{"formula": "yttrium tetraboride", "sg": "P4/mbm", "case": "interstitial Ne atom (Ne_i)", "xc": "DFT (r2SCAN)", "binding energy (BE) of one additional Ne atom [eV]": -4.03, "lattice volume expansion due to a single neon interstitial [Å3]": 8.6, "net cell magnetic moment change ΔM for one added Ne atom [Bohr magnetons]": 0.00}